First-principles data

| compound | space group | case | functional | electronic specific heat coefficient [mJ/(mol K²)] |
|---|---|---|---|---|
| Ta4Ti2CN5 | No. 156 | - | PBEsol+DMFT | 22.06 |
| Co10WNb | No. 149 | P = 3 GPa | PBEsol+DMFT | 85.15 |
| Cd2Fe3Si | R-3m | +1.6% biaxial strain in the (0001) plane | PBEsol+DMFT | 183.48 |
| Pt3CuCo4 | No. 8 | - | PBEsol+DMFT | 142.00 |